We ran DFT-r2SCAN on Sr5Pb3 (I4/mmm) (remark: doubtful: the cell and its end members may not have kept one structure) and found that its ΔE_mix vs. Fm-3m Sr and Fm-3m Pb is -446.8 meV atom⁻¹.